DFT results

- orthorhombic Hf1 Se4 Sr2 (Pbam): r2SCAN+rVV10 calculated VBM–CBM gap 1.35 eV
- orthorhombic S1 V1 (Pnma), (110) facet, film thickness 4.1 Å: PBEsol+DMFT calculated VBM–CBM gap 0.00 eV
- Co1 Ir1, (010)-oriented slab, ~8 Å thick ({0001} of the parent hexagonal lattice), outermost Co replaced by Ru: GGA-PBEsol calculated VBM–CBM gap 0.00 eV
- tetragonal Cu1 Ga6 Sr1 (P4/mmm): r2SCAN meta-GGA calculated VBM–CBM gap 0.00 eV
- Ir2 Rh1, (001)-oriented slab, ~11 Å thick, outermost Rh replaced by Ag: HSEsol calculated VBM–CBM gap 0.00 eV
- hexagonal Mg1 S1 (P63mc): HSE06 hybrid DFT calculated VBM–CBM gap 4.53 eV
- tetragonal Hf3 Se2 (I4/mmm), +1% strain applied along the [110] axis: r2SCAN-L calculated VBM–CBM gap 0.00 eV
- Ag2In2Te3S (C2): evGW0@PBEsol calculated VBM–CBM gap 0.76 eV
- rhombohedral C1 Ca1 N2 (R-3m): HSE06 hybrid DFT calculated VBM–CBM gap 4.82 eV
- Li3Cd2IrO6 (C2/m): HSE06 hybrid DFT calculated VBM–CBM gap 0.57 eV
- W2Mo2Se3Te5 (Cm): HSE06 hybrid DFT calculated VBM–CBM gap 1.24 eV
- trigonal Hf4 S6 Se4 Sn1 (P3m1): r2SCAN+D3(BJ) calculated VBM–CBM gap 0.86 eV